First-principles data

Crystal; Symmetry; Method; Result
Ta3Pt3WSe6S8; P312, #149; DFT (r2SCAN); unit cell volume (Z = 1) 468.3 Å³
SiSe2; I-42d, #122; rev-vdW-DF2; "unit cell volume 306.7 Å³; number of atoms in the cell 12; volume per atom 25.56 Å³"
Pd2GeSe6; C2/m, #12; r2SCAN+D3(BJ); "unit cell volume (18 atoms) 374.1 Å³; volume per atom 20.78 Å³"
HfSnPt2Se8; P2/m, #10; HSE06+D3(BJ); "unit cell volume 265.1 Å³; number of atoms in the cell 12"
LiSc2NbO6; Pm, #6; SevenNet-0 (machine-learned potential); "unit cell volume 141.6 Å³; number of atoms in the cell 10"
ScHfBi; P4/nmm; WC; "unit cell volume 142.1 Å³; number of formula units Z 2"
Sc2HfWOs2; P4/mmm, #123; DFT (r2SCAN); "unit cell volume (6 atoms) 105.4 Å³; volume per atom 17.57 Å³"
hcp Os; -; r2SCAN+rVV10; unit cell volume (2 atoms) 27.99 Å³